Simulation summary

formula	space group	experiment	theory	result
KNa2MnBr6	P1	-	r2SCAN+U+rVV10	Curie temperature (Tc) 7.4 K; T_MFA 11 K; ΘCW 11 K; magnon bandwidth 2.4 meV; spin-wave stiffness 9.1 meV Å²; exchange stiffness 0.05 pJ/m
α-oxovanadium(IV) sulfate	-	Curie temperature = 4.2 K (α, approximate, ferrimagnetic)	r2SCAN+U+rVV10	Curie temperature (Tc) 6.2 K; T_MFA 8.4 K; ΘCW 8.4 K; magnon bandwidth 6.0 meV; spin-wave stiffness 14 meV Å²; exchange stiffness 0.08 pJ/m
shandite-type Ni3Tl2S2	-	-	r2SCAN	Curie temperature (Tc) 48 K; T_MFA 64 K; ΘCW 64 K; magnon bandwidth 217 meV
Mg2MnVO6	P1	-	r2SCAN+U	Curie temperature (Tc) 41 K; T_MFA 55 K; ΘCW 55 K; magnon bandwidth 13 meV; spin-wave stiffness 30 meV Å²; exchange stiffness 0.49 pJ/m
Ba2Ni7F18	P-1	Ba2Ni7F18 (P1): Curie temperature = 36 K	r2SCAN+U	Curie temperature (Tc) 24 K; T_MFA 39 K; ΘCW -33 K; magnon bandwidth 13 meV; spin-wave stiffness 96 meV Å²; exchange stiffness 0.23 pJ/m
MgVSiO5	Cc	-	r2SCAN+U	Curie temperature (Tc) 5.4 K; T_MFA 11 K; ΘCW 11 K; magnon bandwidth 10 meV; spin-wave stiffness 9.0 meV Å²; exchange stiffness 0.04 pJ/m
Fr3Ru2O8	R-3m	-	r2SCAN	Curie temperature (Tc) 20 K; T_MFA 30 K; ΘCW 30 K; magnon bandwidth 18 meV
Ba2CaPdO6	Fm-3m	-	r2SCAN	Curie temperature (Tc) 320 K; T_MFA 393 K; ΘCW 393 K; magnon bandwidth 132 meV
K2TaBr6	P21/c	-	r2SCAN+rVV10	Curie temperature (Tc) 20 K; T_MFA 25 K; ΘCW 25 K; magnon bandwidth 22 meV; spin-wave stiffness 115 meV Å²; exchange stiffness 0.16 pJ/m
MnVF4	Cmmm	-	r2SCAN+U	Curie temperature (Tc) 28 K; T_MFA 37 K; ΘCW -25 K; magnon bandwidth 6.0 meV; spin-wave stiffness 43 meV Å²; exchange stiffness 0.44 pJ/m
V4Cr3Fe	P4/mmm	-	r2SCAN	Curie temperature (Tc) 1510 K; T_MFA 2150 K; ΘCW -4960 K; magnon bandwidth 728 meV
GdMg2MnH8	P-3m1	-	r2SCAN	Curie temperature (Tc) 4.9 K; T_MFA 6.8 K; ΘCW 6.8 K; magnon bandwidth 0.84 meV; spin-wave stiffness 2.0 meV Å²; exchange stiffness 0.05 pJ/m
GdF3 (gadolinium(III) fluoride)	Pnma	Curie temperature = 1.25 K (β-YF3 type)	r2SCAN	Curie temperature (Tc) 0.98 K; T_MFA 1.5 K; ΘCW 1.5 K; magnon bandwidth 0.19 meV; spin-wave stiffness 0.23 meV Å²; exchange stiffness 0.01 pJ/m
CsMoCl6	R3m	-	r2SCAN+U+rVV10	Curie temperature (Tc) 9.8 K; T_MFA 13 K; ΘCW 13 K; magnon bandwidth 10 meV; spin-wave stiffness 51 meV Å²; exchange stiffness 0.08 pJ/m
InVCl4	C2/c	-	r2SCAN+U+rVV10	Curie temperature (Tc) 16 K; T_MFA 47 K; ΘCW 47 K; magnon bandwidth 24 meV; spin-wave stiffness 19 meV Å²; exchange stiffness 0.10 pJ/m
TaV2Fe3	P4/mmm	-	r2SCAN	Curie temperature (Tc) 1170 K; T_MFA 1560 K; ΘCW -2300 K; magnon bandwidth 709 meV
Y2PtGeSi	C2/m	-	r2SCAN	Curie temperature (Tc) 114 K; T_MFA 173 K; ΘCW 173 K; magnon bandwidth 275 meV
K2MnBr6	P21/c	-	r2SCAN+U+rVV10	Curie temperature (Tc) 12 K; T_MFA 16 K; ΘCW 16 K; magnon bandwidth 4.0 meV; spin-wave stiffness 23 meV Å²; exchange stiffness 0.10 pJ/m
Y12Co6Bi	Im-3	-	r2SCAN	Curie temperature (Tc) 199 K; T_MFA 342 K; ΘCW 342 K
EuAu	Pnma	-	r2SCAN+U	Curie temperature (Tc) 98 K; T_MFA 114 K; ΘCW 114 K; magnon bandwidth 12 meV
MgCr2HfS6	R3	-	r2SCAN	Curie temperature (Tc) 70 K; T_MFA 97 K; ΘCW 96 K; magnon bandwidth 33 meV; spin-wave stiffness 59 meV Å²; exchange stiffness 0.76 pJ/m
TiNi2Ir	P4/mmm	-	r2SCAN	Curie temperature (Tc) 173 K; T_MFA 198 K; ΘCW 198 K; magnon bandwidth 524 meV
Ba3Mn2MoO9	P-3m1	-	r2SCAN	Curie temperature (Tc) 356 K; T_MFA 720 K; ΘCW 720 K; magnon bandwidth 187 meV
ZrCrFe	C2/m	-	r2SCAN	Curie temperature (Tc) 806 K; T_MFA 1450 K; magnon bandwidth 625 meV